- Zn4S3O [P-43m, cubic]: PBEsol cell volume (Z = 1) 136.8 Å³
- MnFe2Al3 [P4/mmm]: r2SCAN cell volume 73.11 Å³, number of formula units Z 1
- Ta2V2CN3 [Pmm2, orthorhombic]: MACE-MPA-0 (machine-learned potential) cell volume 80.69 Å³, number of atoms in the cell 8
- AgCo7Ge8Te8 [P1, triclinic]: r2SCAN cell volume 444.5 Å³, number of formula units Z 1, volume per atom 18.52 Å³
- Fe4Ni [Fmmm]: EAM (force field) cell volume 233.6 Å³, number of atoms in the cell 20
- Mn2BPN4 [I-4, tetragonal]: r2SCAN cell volume 147.8 Å³, number of formula units Z 2
- Ba2WO4(O2) [P21/c, monoclinic]: r2SCAN+rVV10 cell volume 572.4 Å³, number of atoms in the cell 36
- La2SnO4 [I4/mmm, tetragonal]: r2SCAN+rVV10 cell volume (Z = 2) 225.8 Å³, volume per atom 16.13 Å³
- Ti5Al2C3 MAX phase: SevenNet-l3i5 (machine-learned potential) cell volume (hexagonal axes) 398.6 Å³, number of formula units Z 3
- AlGeSb [P-3m1, trigonal]: PET-OMAD-S (machine-learned potential) cell volume 165.6 Å³, number of atoms in the cell 6
- AgAsTeO6 [P-31c, trigonal]: r2SCAN cell volume 231.7 Å³, number of atoms in the cell 18, volume per atom 12.87 Å³
- CdZnS2 [P-4m2, tetragonal]: r2SCAN cell volume 88.91 Å³, number of formula units Z 1
- scheelite-type ZrSiO4: CHGNet 0.3.0 (machine-learned potential) cell volume 244.1 Å³, number of formula units Z 4
- Cs2MnF4 [I4/mmm]: r2SCAN+U cell volume (14 atoms) 276.6 Å³, volume per atom 19.76 Å³
- Sc5O2N3 [Immm, orthorhombic]: r2SCAN cell volume (20 atoms) 224.4 Å³
- Tl2MgH4 [I4/mmm]: HSE06 cell volume (Z = 2) 225.6 Å³
- Mg3ZnO4 [R3m, rhombohedral]: rigid-ion Morse (force field) cell volume (hexagonal axes) 455.0 Å³, number of formula units Z 6
- GeTiO4 [Cmmm, orthorhombic]: PBE cell volume 123.0 Å³, number of formula units Z 2
- tetragonal Mg2TiO4: r2SCANh cell volume 297.6 Å³, number of atoms in the cell 28, volume per atom 10.63 Å³
- ScMg2Pd [F-43m, cubic]: r2SCAN cell volume 300.8 Å³, number of formula units Z 4
- BaCuInSn2 [Imm2]: r2SCAN cell volume 266.8 Å³, number of formula units Z 2
- Cu2Ge [Fm-3m, cubic]: MS0 cell volume (Z = 4) 173.2 Å³
- Co6OF11 [Amm2, orthorhombic]: PBE+U cell volume 424.8 Å³, number of formula units Z 2
- ScAl3O6 [P-6m2, hexagonal]: HSE06 cell volume 100.9 Å³, number of formula units Z 1, volume per atom 10.09 Å³
- AgScGeS3 [Pnma, orthorhombic]: r2SCAN cell volume (24 atoms) 501.1 Å³
- PdAu3H [P3m1]: r2SCAN cell volume 72.65 Å³, number of atoms in the cell 5
- HgO [R3m, rhombohedral]: HSE06 cell volume (hexagonal axes, 30 atoms) 526.2 Å³
- VWCN [R3m]: PBE cell volume (hexagonal axes, Z = 3) 119.1 Å³
- Sr2Ag4AlSn3 [P-4m2, tetragonal]: r2SCAN cell volume (Z = 1) 244.2 Å³, volume per atom 24.42 Å³
- zircon ScVO4: r2SCAN cell volume 283.4 Å³, number of formula units Z 4
- Al2WO6 [P-31m, trigonal]: r2SCAN+rVV10 cell volume (Z = 1) 83.25 Å³, volume per atom 9.250 Å³
- Hg3SeTe2 [P-3m1, trigonal]: PBEsol cell volume (6 atoms) 154.3 Å³